Calculated properties

V6ZnAl5 [Immm]
functional: r2SCAN with spin–orbit coupling
magnetocrystalline anisotropy K: 0.14 MJ/m³
magnetocrystalline anisotropy energy: 0.025 meV per magnetic atom

Fe2 In1 Pd9 [No. 123]
functional: r2SCAN with spin–orbit coupling
magnetocrystalline anisotropy K: -0.29 MJ/m³
magnetocrystalline anisotropy energy: -0.16 meV per magnetic atom
total spin magnetisation (μ₀M_spin): 0.58 T

Cr2 O14 P4 Ra1 [No. 2]
functional: r2SCAN with spin–orbit coupling
magnetocrystalline anisotropy K: 0.013 MJ/m³
magnetocrystalline anisotropy energy: 0.012 meV per magnetic atom

Mg1 Mn1 Te2 [No. 115]
functional: r2SCAN with spin–orbit coupling
magnetocrystalline anisotropy K: -0.043 MJ/m³
magnetocrystalline anisotropy energy: -0.034 meV per magnetic atom

As1 Fe2 Te3 [No. 6]
functional: r2SCAN with spin–orbit coupling
magnetocrystalline anisotropy K: 0.66 MJ/m³
magnetocrystalline anisotropy energy: 0.50 meV per magnetic atom
total spin magnetisation (μ₀M_spin): 0.10 T

MnCr2TiO6 [R3]
functional: r2SCAN with spin–orbit coupling
magnetocrystalline anisotropy K: -0.022 MJ/m³
magnetocrystalline anisotropy energy: -0.0047 meV per magnetic atom
total spin magnetisation (μ₀M_spin): 0.11 T

Cu1 Ni9 Zr2 [No. 123]
functional: r2SCAN with spin–orbit coupling
magnetocrystalline anisotropy K: 0.12 MJ/m³
magnetocrystalline anisotropy energy: 0.10 meV per magnetic atom
total spin magnetisation (μ₀M_spin): 0.14 T

troilite (FeS)
functional: r2SCAN with spin–orbit coupling
magnetocrystalline anisotropy K: -0.51 MJ/m³
magnetocrystalline anisotropy energy: -0.096 meV per magnetic atom
measured: FeS (NiAs type, P63/mmc): magnetic anisotropy constant = 0.01 MJ/m³